Calculated properties

| Crystal | Symmetry | Functional | ρ [g/cm3] |
|---|---|---|---|
| WMoF6 | Fm-3m | r2SCAN+U | 4.67 |